Task: estimate the r²SCAN result for DyTb₅N₆ (C2/m).
Answer: unit-cell volume (Z = 2) 357.1 Å³ and volume per atom 14.88 Å³

Q: What does r2SCAN+rVV10 give for C<sub>7</sub>H<sub>7</sub>NO<sub>5</sub>U (#2)?
A: The unit-cell volume is 429.7 Å³ and the number of formula units Z is 2.

Q: What does r2SCAN+rVV10 give for BeSb<sub>2</sub> (#15)?
A: The unit-cell volume is 1246 Å³ and the number of formula units Z is 16.

Task: estimate the r²SCAN result for Pb4Y3BiO14 (R-3m).
Answer: unit-cell volume (hexagonal axes) 924.7 Å³ and number of atoms in the cell 66

Task: estimate the r2SCAN+rVV10 result for FrAcPo<sub>2</sub> (#166).
Answer: unit-cell volume (hexagonal axes) 590.5 Å³, number of atoms in the cell 12 and volume per atom 49.21 Å³

Q: What does r²SCAN give for NiIr<sub>5</sub>Ga<sub>4</sub> (#123)?
A: The unit-cell volume (10 atoms) is 135.9 Å³ and the volume per atom is 13.59 Å³.

Q: What does r²SCAN give for ZrPtAl (#189) (remark: doubtful: it relaxed to a cell whose proportions differ from the given one's by over 8%)?
A: The unit-cell volume (Z = 3) is 159.6 Å³ and the volume per atom is 17.73 Å³.

Task: estimate the r2SCAN+rVV10 result for TlIrS<sub>2</sub> (#166).
Answer: unit-cell volume (hexagonal axes, Z = 3) 241.7 Å³ and volume per atom 20.14 Å³

Task: estimate the LDA result for RhCuZn<sub>2</sub> (#123).
Answer: unit-cell volume (4 atoms) 49.24 Å³

Q: What does PBEsol give for Nb<sub>2</sub>AsP (#44)?
A: The unit-cell volume is 133.1 Å³ and the number of formula units Z is 2.

Task: estimate the r²SCAN result for Cs<sub>2</sub>HgSn<sub>2</sub> (#111).
Answer: unit-cell volume 604.6 Å³ and number of atoms in the cell 10

Task: estimate the rev-vdW-DF2 result for HgTe (#62).
Answer: unit-cell volume 266.7 Å³ and number of atoms in the cell 8